{"formula": "trigonal ZrSiC2", "sg": "P3m1", "xc": "PBEsol on HSE06 bands+SOC", "μ_h (300 K, directional average) [cm²/Vs]": 120.1, "basal-plane hole mobility at 300 K [cm²/Vs]": 177.4}